When PdAg3 (Pnnm) is calculated with PET-OMat-S (machine-learned potential), the conventional cell volume (Z = 2) is 136.6 Å³ and the volume per atom is 17.08 Å³.
We ran PET-OMat-S (machine-learned potential) on rock-salt MgSe (Fm-3m) and found that its unit cell volume (Z = 4) is 167.0 Å³.
We ran r2SCAN+rVV10 on scandium carbodiimide (R-3c) and found that its unit cell volume (hexagonal axes) is 879.1 Å³, its number of formula units Z is 6 and its volume per atom is 13.32 Å³.
We ran LAK on dhcp Pd (P63/mmc) and found that its cell volume (4 atoms) is 65.49 Å³.
We ran vdW-DF-cx on iridium ditelluride (C2/m) and found that its unit-cell volume is 428.6 Å³ and its number of atoms in the cell is 18.
When KSrCoH6 (P63mc) is calculated with PBE, the conventional cell volume is 211.3 Å³ and the number of formula units Z is 2.
When SnPb5SiC (I-4) is calculated with PBEsol, the cell volume V (16 atoms) is 490.9 Å³.
When KTlIn2F4 (Pm) is calculated with PET-MAD-S 1.6 (machine-learned potential), the unit cell volume is 156.3 Å³, the number of atoms in the cell is 8 and the volume per atom is 19.54 Å³.
We ran PBEsol on Sr4MgSe5 (R-3m) and found that its unit-cell volume (hexagonal axes, 30 atoms) is 830.9 Å³.
When zirconium trihydride (Pm-3n) is calculated with PBEsol, the unit cell volume is 55.60 Å³ and the number of formula units Z is 2.
When ZrSi3CGe3 (P3m1) is calculated with PET-OMAD-S (machine-learned potential), the volume of the conventional unit cell is 157.1 Å³ and the number of formula units Z is 1.
When TaPtGa (P63/mmc) is calculated with PBEsol, the conventional cell volume is 93.00 Å³, the number of formula units Z is 2 and the volume per atom is 15.50 Å³.